At the r²SCAN+D3(BJ) level, GeS2 (germanium disulphide) (space group Pa-3) shows a computed VBM–CBM gap of 0.00 eV. In experiments on GeS2 (phase not stated), the band gap is 3.4 eV.

According to HSE03, a (001) slab of NbTaGe (space group Pnma) (8.4 Å slab) has a computed VBM–CBM gap of 0.00 eV.

At the hybrid DFT (HSE06) level, Sn2Ca6O (space group Fm-3m) shows a computed VBM–CBM gap of 0.65 eV.

At the hybrid DFT (HSE06) level, InVO4 (space group Cmcm) shows a computed VBM–CBM gap of 4.70 eV.

According to DFT (r2SCAN), CaCuNpSe3 (space group Cmcm) has a computed VBM–CBM gap of 0.43 eV.

According to hybrid DFT (HSE06), ZnTe (zinc telluride) (space group P4_2/mnm) (sheared by +1.5% between the [110] and [001] axes) has a computed VBM–CBM gap of 2.23 eV. Experimentally, unstrained ZnTe (cubic, F-43m) has a band gap of 2.2 eV (298 K).

At the hybrid DFT (HSE06) level, PtCd (space group P4/mmm) shows a computed VBM–CBM gap of 0.00 eV.

At the DFT-PBEsol level, CoAuS2 (space group R-3m) shows a computed VBM–CBM gap of 0.18 eV.